At the r2SCAN level, In$_{2}$PtBa$_{3}$ (space group C2/c) shows a cell volume per atom of 37.4 Å³/atom.
At the r2SCAN+rVV10 level, the (001) facet of C$_{4}$H$_{3}$KN$_{2}$O$_{4}$ (space group C2/c) (top layer H, then CO, from the bulk band edges) shows a surface ionization potential of 6.13 eV.
At the r2SCAN level, TcSrO$_{3}$ (space group Imma) shows a mean Bader charge on strontium atoms of 1.63 e, a mean Bader charge on technetium atoms of 2.10 e and a mean Bader charge on oxygen atoms of -1.24 e.
According to PBE+D3, pyrite-type manganese ditelluride (remark: D3 may have made this false; in its own antiferromagnetic order) has a net magnetic moment μ of 0.00 μ_B/atom.
According to r2SCAN, KH$_{3}$Cl$_{4}$ (space group R$\bar{3}$c) has a shortest H–Cl bond length of 1.34 Å and a shortest K–Cl bond length of 3.21 Å.
At the r2SCAN+rVV10 with HSE06 band edges level, $\mathrm{F_{S}}$ in rhombohedral tungsten disulfide (3a site (0, 0, 0.42), most favorable growth conditions for the defect) shows a midgap formation energy of 1.82 eV.
At the r2SCAN level, Sn$_{3}$Ir$_{2}$RhLa$_{3}$ (space group P$\bar{6}$2m) shows a 5d-projected local density of states at the Fermi level per eV per lanthanum atom of 0.77, a 4f-projected local density of states at the Fermi level per eV per lanthanum atom of 0.11, a 4d-projected local density of states at the Fermi level per eV per rhodium atom of 0.56, a 5d-projected local density of states at the Fermi level per eV per iridium atom of 0.57, a 5s-projected local density of states at the Fermi level per eV per tin atom of 0.027 and a 5p-projected local density of states at the Fermi level per eV per tin atom of 0.64.
According to r2SCAN, BaPO3F (space group P21/c) has a ⟨V$_{Bader}$⟩(Ba) of 23.9 Å3, a ⟨V$_{Bader}$⟩(P) of 2.9 Å3, a ⟨V$_{Bader}$⟩(O) of 16.3 Å3 and a ⟨V$_{Bader}$⟩(F) of 14.4 Å3.
At the r2SCAN+U level, Na3FeF6 (space group P21/c) shows an rms vibrational amplitude of sodium along a single axis at T = 298 K of 0.131 Å, an rms vibrational amplitude of iron along a single axis at T = 298 K of 0.089 Å and an rms vibrational amplitude of fluorine along a single axis at T = 298 K of 0.133 Å.
At the r2SCAN level, $\mathrm{H_{i}}$-$\mathrm{V_{Zr}}$ in monoclinic zirconia (remark: the host may rearrange around v_Zr–H_i(+1); the host may rearrange around v_Zr–H_i(0)) shows a trap level E$_{t}$ − E$_{v}$ (+/0) of 0.65 eV.
At the HSE06 level, Fr2MnF5 (space group P4/mmm) shows a theoretical E$_{g}$^dir of 4.11 eV and a theoretical band gap with SOC of 4.11 eV.
At the PBEsol+U level, Pd$_{2}$OF$_{3}$ (space group Pm) shows a stiffness coefficient c$_{11}$ of 95.2 GPa, a stiffness coefficient c$_{12}$ of 58.9 GPa, a stiffness coefficient c$_{13}$ of 76.3 GPa, a stiffness coefficient c$_{22}$ of 158 GPa, a stiffness coefficient c$_{23}$ of 67.7 GPa and a stiffness coefficient c$_{33}$ of 104 GPa.
According to r2SCAN+rVV10, Al$_{2}$SrTe$_{4}$ (space group Cccm) has an energy separation between the two highest valence bands of 0.00 eV.
According to r2SCAN+rVV10, RuCsSe$_{2}$ (space group C2/c) has a ⟨V$_{Bader}$⟩(Cs) of 37.0 Å3, a ⟨V$_{Bader}$⟩(Ru) of 19.0 Å3 and a ⟨V$_{Bader}$⟩(Se) of 34.0 Å3.
According to HSE06, SnIn$_{2}$Br$_{2}$I$_{4}$ (space group C2/m) has a theoretical band-gap energy of 1.12 eV.
According to HSE06, AlGa$_{2}$ZnCa (space group I$\bar{4}$m2) has a ΔE$_{f}$ of -0.39 eV atom⁻¹.